| compound | space group | case | theory | remark | energy of cleavage [J/m2] |
|---|---|---|---|---|---|
| MnCdCl4 | C2/m, No. 12 | sheet, number of layers: 2 | LDA | - | 0.14 |
| Ga2SeS | P3m1 | sheet, 3 layers | PET-OMAD-S+D3(BJ) (machine-learned potential) | - | 0.49 |
| In2Te3 | R-3m, No. 166 | sheet, number of layers: 3 | PBE+D3(BJ) | - | 0.56 |
| Sn2S3Se | Pmc21 | sheet, 1 layer | PET-MAD-S 1.6+D3(BJ) (machine-learned potential) | - | 0.30 |
| 3R-MoSe2 | R3m | sheet, 2 layers | PBE+D3(BJ) | - | 0.57 |
| rhombohedral CrCl3 | R-3 | sheet, 2 layers | LDA | - | 0.24 |
| orthorhombic CuTe | - | sheet, number of layers: 4 | r2SCAN+D3(BJ) | - | 0.44 |
| BiSbTe3 | R3m, No. 160 | sheet, 1 monolayer | PET-OMat-S+D3(BJ) (machine-learned potential) | - | 0.39 |
| Al2TeSe | R3m | sheet, 1 layer | MACE-MPA-0+D3(BJ) (machine-learned potential) | - | 0.24 |
| TiHf4S10 | C2/m, No. 12 | sheet, number of layers: 2 | PET-OMAD-S+D3(BJ) (machine-learned potential) | - | 0.72 |
| AuH4CoO4 | P-1, No. 2 | sheet, 1 monolayer | r2SCAN+rVV10 | doubtful: the cells may differ in a second way, such as a distortion that only some of them made, so their differences needn't come from the stated change | 0.06 |
| 1T-HfSe2 | P-3m1 | sheet, 3 layers | MACE-MPA-0+D3(BJ) (machine-learned potential) | - | 0.49 |
| InTe | P63/mmc, No. 194 | sheet, 1 monolayer | LDA | - | 0.17 |
| AlNbAs2Br2 | Pm | sheet, 1 layer | PET-MAD-S 1.6+D3(BJ) (machine-learned potential) | doubtful: it relaxed to a cell whose proportions differ from the given one's by over 8% | 0.37 |
| Sn3Se4S2 | P-1, No. 2 | sheet, 1 monolayer | r2SCAN+D3(BJ) | - | 0.29 |
| InScTe3 | Cm | sheet, 3 layers | PBE+D3(BJ) | - | 0.46 |
| InBiSe2Te | R3m, No. 160 | sheet, number of layers: 3 | PBE+D3(BJ) | - | 0.41 |
| Bi3Se4 | R-3m, No. 166 | sheet, number of layers: 2 | LDA | - | 0.30 |
| IrBr3 | C2/m, No. 12 | sheet, 1 monolayer | PBE+D3(BJ) | - | 0.26 |
| TaS2 | R-3m, No. 166 | sheet, 1 monolayer | PBE+D3(BJ) | - | 0.53 |
| Hf2ZrS6 | C2/m | sheet, 2 layers | PBE+D3(BJ) | - | 0.42 |
| Al2PCl | Pmn21, No. 31 | sheet, number of layers: 2 | RPBE+D3 | - | 0.12 |
| ZrHfSe4 | P2/c, No. 13 | sheet, number of layers: 2 | r2SCAN+D3(BJ) | - | 0.36 |
| 3R-MoS2 | R3m | sheet, 4 layers | PET-OMAD-S+D3(BJ) (machine-learned potential) | - | 0.91 |